DFT results

formula & symmetry & method & result \\
\hline
orthorhombic Al1 Cr1 S3 & Cmc2_1 & r²SCAN+rVV10 & volume of the conventional unit cell 386.0 Å³; number of atoms in the cell 20; volume per atom 19.30 Å³ \\
GeSi64 & P-43m & DFT (r2SCAN) & cell volume V (65 atoms) 1302 Å³; volume per atom 20.03 Å³ \\
triclinic Br4 Pb6 Se3 Te1 & P1 & PET-MAD-S 1.6 (machine-learned potential) & unit cell volume (14 atoms) 509.4 Å³; volume per atom 36.39 Å³ \\
Bi6Se4S2Te3 & Cm & rev-vdW-DF2 & cell volume V (Z = 2) 906.7 Å³; volume per atom 30.22 Å³ \\
La2Ni3 & Cmce & PET-OMat-S (machine-learned potential) & unit cell volume 384.4 Å³; number of formula units Z 4; volume per atom 19.22 Å³ \\
orthorhombic Br2 Cs1 F1 & Pmc2_1 & DFT (r2SCAN) & conventional cell volume 254.2 Å³; number of atoms in the cell 8 \\
monoclinic Se2 Te3 Zn5 & C2 & r²SCAN+rVV10 & conventional cell volume 514.2 Å³; number of atoms in the cell 20 \\
tetragonal Ba1 K1 N4 Nb2 & P4mm & DFT (r2SCAN) & unit-cell volume 134.5 Å³; number of atoms in the cell 8; volume per atom 16.81 Å³ \\
Cs5NaSe3 & P-62m & DFT-PBE & unit cell volume 433.2 Å³; number of atoms in the cell 9; volume per atom 48.13 Å³ \\
Li5NCl2 & R-3m & vdW-DF3-opt2 & cell volume V (hexagonal axes, Z = 3) 323.0 Å³ \\
rhombohedral Ge1 Si3 & R-3m & DFT (r2SCAN) & unit cell volume (hexagonal axes) 265.0 Å³; number of formula units Z 3; volume per atom 22.08 Å³ \\
monoclinic In1 Mg2 O6 V1 & Cc & DFT-PBE & unit cell volume 493.6 Å³; number of formula units Z 4 \\
orthorhombic B2 S3 & Cmc2_1 & DFT (r2SCAN) & volume of the conventional unit cell 287.4 Å³; number of formula units Z 4 \\
tetragonal O2 Ta3 & P4/mmm & DFT (r2SCAN) & volume of the conventional unit cell (Z = 1) 72.25 Å³; volume per atom 14.45 Å³ \\
BN & F-43m & PW91 & unit cell volume 47.60 Å³; number of atoms in the cell 8 \\
triclinic Mo1 Ni10 V1 & P-1 & hybrid DFT (HSE06) & volume of the conventional unit cell 130.7 Å³; number of formula units Z 1; volume per atom 10.89 Å³ \\